Crystal  Symmetry  System  Theory  Remark  Total magnetic moment per atom [μB per atom]
InTiSc  Cmcm  -  HISS  -  0.68
Ga5MnV  Cmmm  -  DFT-r2SCAN  -  0.42
Mn5P  Cmmm  -  DFT-r2SCAN  -  0.43
CuPt2Pd2  Immm  -  DFT-r2SCAN  -  0.17
TmLaO2Te  I4mm  -  DFT-r2SCAN  4f moments left out  0.00
Cu4Co8Sn3Si  R-3m  at 4 GPa  DFT-r2SCAN  -  0.46
NiCo6P4  P-6m2  -  DFT-r2SCAN  -  0.00
PuNa2Br5  Cmcm  -  r2SCAN+rVV10  -  0.62